First-principles data

- Ga_Si substitutional defect at the Si(111)-SiO2 interface, graded-interface model, 1.95×10¹⁴ cm⁻²: r2SCAN meta-GGA (remark: includes band bending; an idealized interface; this method failed its lab check) potential step from the dopant (rise of SiO2's bands against Si's) 0.24 eV
- Al in place of Si at the interface of SiO2 on Si(110), graded model, 0.8×10¹⁴ per cm²: r2SCAN meta-GGA (remark: a nearly equal site gives another shift; includes band bending; an idealized interface; this method failed its lab check) potential step from the dopant (rise of SiO2's bands against Si's) 0.31 eV